We ran r²SCAN+rVV10 shifted to the HSE06 gap on FrK4Br5 (Immm) and found that its onset of direct absorption at 1 per μm is 5.41 eV, its theoretical onset above band gap is 0.17 eV, its onset of direct absorption at 10 per μm is 6.28 eV, its direct absorption at 589 nm is 0.00 per μm and its efficiency of an ideal solar cell 0.5 μm thick by direct absorption is 0.0 %.
When MnGa2TeS3 (P1) is calculated with r2SCAN, the bulk modulus is 41 GPa.
When Cu5Ge (C2/m) is calculated with r2SCAN, the reflectance (450 nm) is 59 %, the reflectance (550 nm) is 61 %, the reflectance (633 nm) is 69 % and the reflectance (650 nm) is 72 %.
When CuSc2O4 (P4/mmm) is calculated with r2SCAN, the largest atomic moment is 0.41 μB, the magnetisation is 0.00 T, the size of the spin polarisation at Fermi level is 0.00 % and the lead of parallel spins over the best other order is -7 meV per magnetic atom.
We ran r2SCAN on LaMnN2 (P1) and found that its bulk modulus is 125 GPa.
When Fr3RbHg2F9 (P-3m1) is calculated with r2SCAN, the states at Fermi level with spin-orbit coupling is 0.21 per eV per atom.
When a neutral Sn vacancy in Ag2BeSnSe4 (I-4) (Sn-rich) is calculated with r²SCAN+rVV10 (remark: ends as another defect, in which one Be atom has moved into the empty site), the formation energy is 3.61 eV.
We ran r2SCAN on LaAlGe2 (Cmcm) and found that its width of hyperbolic range is 0.18 eV and its mean interband ε2 from 800 to 2500 nm is 29.
We ran r2SCAN on MnCoPtNi (Pmmm) (-1.5% isotropic strain within the (001) plane) and found that its net magnetic moment is 1.70 μB/atom.
We ran r2SCAN on Y4SiAsSe2 (P2/m) and found that its mean Bader basin volume (Y) is 16.0 Å³, its mean Bader basin volume (Si) is 33.9 Å³, its mean Bader basin volume (As) is 33.3 Å³ and its mean Bader basin volume (Se) is 33.0 Å³.
When Ba2CaLaSb2 (P-4m2) (with the lattice vectors of Ba2CaScSb2) is calculated with r2SCAN, the lowest optical phonon at the zone centre (negative if imaginary) is -25.69 cm⁻¹.
When BaAl2Ge2 (I4/mmm) is calculated with r2SCAN, the states at the Fermi level per eV per atom of its element (Ba 5d) is 0.14, the states at the Fermi level per eV per atom of its element (Al 3p) is 0.036, the states at the Fermi level per eV per atom of its element (Ge 4s) is 0.010 and the states at the Fermi level per eV per atom of its element (Ge 4p) is 0.29.
We ran Stillinger-Weber (force field) on Hg3ZnSe4 (R3m) and found that its volume is 26.6 Å³/atom.
When Rb2Te5 (C2/m) is calculated with r²SCAN + SOC (remark: The undoped crystal's own electrons and holes change the coefficient by 10 μV/K or more up to 10¹⁸ per cm³ at 600 K and up to 10¹⁹ at 900 K, and the second set's often at heavier doping and lower temperature too. Those values, of which some even have their sign reversed, hang on the gap, and on giving electrons and holes the same relaxation time. r2SCAN usually makes a gap too narrow. HSE06 gives these bands a gap of 0.76 eV), the undoped conductivity over relaxation time (third, 300 K) is 0.00016 ×10¹⁸ per Ω m s, the undoped conductivity over relaxation time (third, 600 K) is 0.034 ×10¹⁸ per Ω m s and the undoped conductivity over relaxation time (third, 900 K) is 0.25 ×10¹⁸ per Ω m s.
When BaAg2SnSe2S2 (C2) is calculated with r²SCAN + SOC (remark: The undoped crystal's own electrons and holes change the coefficient by 10 μV/K or more up to 10¹⁸ per cm³ at 900 K, and the second set's often at heavier doping and lower temperature too. Those values hang on the gap, and on giving electrons and holes the same relaxation time. r2SCAN usually makes a gap too narrow. HSE06 gives these bands a gap of 1.14 eV), the undoped carriers of each sign (300 K) is 3.6e+13 per cm³, the undoped carriers of each sign (600 K) is 4.4e+16 per cm³ and the undoped carriers of each sign (900 K) is 6.6e+17 per cm³.
We ran r²SCAN with HSE06 band edges on antisite Al on the Cd sublattice (Al_Cd) in AgCd2AlO4 (I-42m) (remark: further charges may be stable) and found that its transition level above valence band (+1/0) is 1.34 eV and its transition level below conduction band (+1/0) is 0.02 eV.
When La6SnBi5 (C2/m) is calculated with r²SCAN+rVV10, the band centre from the Fermi level (filled shells, Sn 5p) is -0.69 eV, the electrons per atom (filled shells, Bi 6s) is 1.6, the band centre from the Fermi level (filled shells, Bi 6s) is -9.97 eV, the electrons per atom (filled shells, Bi 6p) is 3.7 and the band centre from the Fermi level (filled shells, Bi 6p) is -1.46 eV.
When V6C2N (P-3m1) is calculated with r2SCAN, the resistivity times mean free path along worst axis is 33.1 ×10⁻¹⁶ Ω m².
We ran r²SCAN+rVV10 on C6H16Cu2N2O12 (P-1) and found that its elastic constant (C44) is 13.1 GPa, its elastic constant (C55) is 24.7 GPa, its elastic constant (C66) is 11.2 GPa, its elastic constant (C14) is 2.6 GPa, its elastic constant (C15) is -12.5 GPa and its elastic constant (C16) is 0.5 GPa.
When Cd4BeTe5 (R3m) is calculated with r2SCAN (remark: without LO-TO splitting), the highest zone-center phonon frequency is 461 cm-1.
When Sr2GaBiO6 (C2/m) is calculated with PBEsol, the volume is 13.0 Å³/atom.
We ran r²SCAN+U on Cr2GeO5 (P2_1/c) and found that its energy above competing phases is 1 meV/atom.
When VFe2Co (P4/mmm) is calculated with HSE06, the theoretical band gap is 0.00 eV.
When a vacancy on the Te sublattice (V_Te) in AgZnGaTe3 (Cm) (Wyckoff site 2a, x = 0.5, y = 0, z = 0.73) is calculated with r²SCAN+rVV10 with HSE06 band edges, the transition level above valence band (0/-1) is 0.59 eV, the transition level below conduction band (0/-1) is 0.39 eV, the transition level above valence band (-1/-2) is 0.75 eV and the transition level below conduction band (-1/-2) is 0.23 eV.